formula, symmetry, method, result
Ag2MoO4, Fddd, r²SCAN, unit cell volume (Z = 8) 861.8 Å³
NiAs-type CrSb, -, r2SCANh, unit cell volume (4 atoms) 84.52 Å³